{"formula": "alpha-MgSO₄", "case": "nitrogen incorporated on the oxygen sublattice, site 8g at 0.23 0.46 0.25", "xc": "r2SCAN with HSE06 band edges", "remark": "further charges may be stable", "emission bandwidth at room temperature for electron capture by a center of charge 0 [eV]": 0.93}
{"formula": "pseudowollastonite-type SrSiO₃", "case": "strontium vacancy, site 4c at 0.25 0.25 0", "xc": "r2SCAN with HSE06 band edges", "remark": "further charges may be stable", "emission bandwidth at room temperature for electron capture by a center of charge -1 [eV]": 0.81}
{"formula": "Lu₃Ga₅O₁₂ garnet", "case": "manganese incorporated on the gallium sublattice, site 24d at 0.38 0 0.25", "xc": "r2SCAN with HSE06 band edges", "full width at half maximum of the emission band at room temperature for hole capture at charge 0 [eV]": 0.70}
{"formula": "2H-BaNiO₃", "sg": "P6₃/mmc, no. 194", "case": "nickel interstitial", "xc": "r2SCAN with HSE06 band edges", "full width at half maximum of the emission band at room temperature for hole capture at charge +1 [eV]": 0.43}
{"formula": "Li4SeO5", "sg": "C2/c", "case": "Tm on Li's site, site 8f at 0.11 0.17 0.44", "xc": "r2SCAN with HSE06 band edges", "remark": "further charges may be stable", "full width at half maximum of the emission band at room temperature for hole capture at charge 0 [eV]": 0.69}
{"formula": "LiAlTe2", "sg": "I-42d", "case": "Te vacancy", "xc": "r2SCAN+rVV10 with HSE06 band edges", "emission bandwidth at room temperature for electron capture by a center of charge +2 [eV]": 0.45}
{"formula": "Al4B6O15", "sg": "R3", "case": "Mg on Al's site, site 3a at 0 0 0", "xc": "r2SCAN with HSE06 band edges", "remark": "further charges may be stable", "emission bandwidth at room temperature for electron capture by a center of charge 0 [eV]": 0.95}
{"formula": "monoclinic Be₂Ge₂AsP₃", "sg": "C2, no. 5", "case": "germanium vacancy", "xc": "r2SCAN with HSE06 band edges", "remark": "further charges may be stable", "emission bandwidth at room temperature for electron capture by a center of charge +1 [eV]": 0.36}